Calculated properties

Zr₂Cu₂SnSiAs₂ in P4̄m2, #115
functional: r2SCAN meta-GGA
zirconium 4d occupation number per atom: 3.2
occupied Zr 4d band center relative to the Fermi level: -3.01 eV
copper 3d occupation number per atom: 9.7
occupied Cu 3d band center relative to the Fermi level: -3.75 eV
tin 5s occupation number per atom: 1.2
occupied Sn 5s band center relative to the Fermi level: -8.38 eV

TiAgF₆ in P1̄, #2, +1.5% biaxial strain in the (001) plane
functional: HSE06 hybrid DFT
wavenumber of the lowest-lying optical phonon at the Brillouin zone centre (negative if imaginary): 45.72 cm⁻¹

SrPbSSe in R3m, #160, on the lattice of SrCaSSe
functional: DFT (PBEsol)
elastic tensor component C33: 96.04 GPa
elastic tensor component C44: 56.78 GPa
ν_VRH: 0.298
longitudinal acoustic velocity (polycrystalline average): 4.191 km s⁻¹
aggregate shear-wave velocity V_S: 2.249 km s⁻¹
Debye characteristic temperature from elastic data: 252.4 K

Ti2TaMoNb2C6 in C2, -1% biaxial strain in the (001) plane
functional: r2SCAN meta-GGA
volume: 11 Å3/atom

Ga₃PAsSb in C222, #21
functional: r2SCAN meta-GGA
electron effective mass: 0.06 m₀

Y₃Al₃Si₂ in Cmcm, #63
functional: r2SCAN meta-GGA
real part of the dielectric constant at a wavelength of 633 nm: 4.8
imaginary part of the relative permittivity at 633 nm: 23

ZnBrCl in Cmc2₁, #36
functional: r2SCAN with spin–orbit coupling
r2SCAN+SOC band gap: 4.10 eV

Na4RaBr6 in Cmcm
functional: r2SCAN+rVV10
distance between the nearest sodium and bromine atoms: 2.86 Å
distance between the nearest radium and bromine atoms: 3.28 Å

AgNbO4 in C2
functional: r2SCAN meta-GGA
ρ_calc: 5.13 g/cm3
E_compound − E_competing phases: 40 meV atom⁻¹
crystal binding energy relative to isolated atoms: 5.16 eV per atom

CH₃NH₃SnBr₃ in Pm, #6
functional: r2SCAN+rVV10
electron effective mass: 0.37 m₀

Ga₂TeS₄ in I4/m, #87
functional: r2SCAN+rVV10
band gap pressure coefficient: -8.1 meV/GPa
computed volumetric deformation potential of the energy gap: 0.21 eV
computed dE_g^dir/d ln V: 1.31 eV
bulk modulus: 26.5 GPa

Eu₅Re₂O₁₂ in C2/m, #12
functional: HSE06 hybrid DFT
computed single-spin-channel band gap: 3.03 eV

ScHfTi2Sb2 in I4mm
functional: DFT (PBEsol)
remark: without LO-TO splitting
highest Γ-point phonon frequency: 298 cm⁻¹

(101)-oriented YBi₂Cu₂O₄Se₂ surface in I4/mmm, #139, O-terminated, with Bi beneath
functional: r2SCAN meta-GGA
Δz of surface O (positive away from the slab center): -0.04 Å

Ba₂ErInS₅ in Cmc2₁, #36
functional: r2SCAN+rVV10
mean Ba Bader volume: 25.8 Å^3
mean Er Bader volume: 15.1 Å^3
mean In Bader volume: 17.9 Å^3
mean S Bader volume: 30.4 Å^3

Mg9GaSn2 in P4/mmm
functional: r2SCAN meta-GGA
Im ε_inter at ħω = 3 eV: 12
Im ε_inter at ħω = 5 eV: 1.7

clinopyroxene magnesium metagermanate in C2/c, #15
functional: HSE06 hybrid DFT
lattice thermal conductivity along the a axis at 300 K from the Boltzmann transport equation with HSE06: 9.12 W m⁻¹ K⁻¹
lattice thermal conductivity along the b axis at 300 K from the Boltzmann transport equation with HSE06: 8.28 W m⁻¹ K⁻¹
κ_L,c (300 K, BTE, HSE06): 14.21 W m⁻¹ K⁻¹
phonon mean free path at which the normalized cumulative κ_L reaches 0.5 (BTE with HSE06, T = 300 K): 65.8 nm
mean lattice contribution to the thermal conductivity at 300 K with all elements monoisotopic (Boltzmann equation, HSE06): 11.12 W m⁻¹ K⁻¹
4-phonon scattering normalised by total scattering for heat-transporting modes at 300 K (phonon Boltzmann equation, HSE06 hybrid DFT): 3.8 %

Pt₃GeBi₅ in P31m, #157
functional: r2SCAN+rVV10
area-normalized exfoliation energy: 52.8 meV Å⁻²
per-atom exfoliation energy: 219 meV atom⁻¹
density of states D(E_F) of the free-standing layer: 0.30 per eV per atom
ΔV_vac across the monolayer: 0.61 eV
layer thickness d (between outermost atomic centres): 3.59 Å

D019 Co3Pt in P63/mmc, dilute Ta solute
functional: r2SCAN meta-GGA
remark: it replaces Co; with a chemical potential of -0.1 eV for the replaced atom
heat of solution ΔH_sol from the pure element: -0.62 eV

AgPtF₆ in P1̄, #2
functional: r2SCAN meta-GGA
distance between the nearest platinum and fluorine atoms: 1.91 Å
distance between the nearest silver and fluorine atoms: 2.12 Å

RuIrSb5Te in C2/m, temperature: 300, grain: 50
functional: Boltzmann equation in PET-MAD, on a structure that the potential relaxed and DFT didn't
MLIP-BTE average phonon linewidth normalized by frequency at 300 K: 0.35 %
relative coherence contribution to the lattice thermal conductivity at 300 K (BTE, machine-learned potential): 0.72 %
4-phonon scattering normalised by total scattering for heat-transporting modes at 300 K (phonon Boltzmann equation, MLFF): 3.3 %
phonon mean free path at which the normalized cumulative κ_L reaches 0.5 (BTE with an MLFF, T = 300 K): 204.8 nm

Ca₂Al(OH)₆Br·2H₂O in P1̄, #2
functional: r2SCAN meta-GGA
r2SCAN E_g w/o SOC: 5.03 eV

MgInBr₂Cl in P4/mmm, #123
functional: DFT (PBEsol)
wavenumber of the lowest-lying optical phonon at the Brillouin zone centre (negative if imaginary): -28.56 cm⁻¹
mean high-frequency relative permittivity: 4.596
directionally averaged long-wavelength refractive index: 2.144

TaRuRhPt in Pmmm, #47
functional: r2SCAN meta-GGA
free-carrier plasma energy without interband screening: 5.24 eV
minimum Drude plasma frequency over polarization directions: 4.80 eV
lowest plasmon excitation energy: 13.56 eV
solar-weighted absorptance of an optically thick sample: 39 %
visible light transmission (VLT) through a 10 nm film: 8 %
hyperbolic spectral bandwidth Δ(ħω): 0.00 eV